Simulation summary

r2SCAN with the coupling to phonons run on TiNbB₂ in Amm2, #38 finished: Sommerfeld coefficient γ in r2SCAN = 5.07 mJ/(mol K²)
PBEsol run on CaHgSn in P6₃mc, #186 finished: formation energy = -0.6 eV/atom
r2SCAN run on A15 Mo₃Si finished: density = 9.00 g/cm³, energy above competing phases = -64 meV/atom, cohesive energy = 5.71 eV/atom, states at Fermi level = 0.44 per eV per atom; vs experiment: density 8.97 g/cm³ (A15, X-ray)
r2SCAN run on SrAl₄ in I4/mmm, #139 finished: interband ε2 (0.5 eV) = 23, interband ε2 (0.75 eV) = 19, interband ε2 (1 eV) = 20, interband ε2 (1.25 eV) = 20, interband ε2 (1.5 eV) = 23, interband ε2 (2 eV) = 32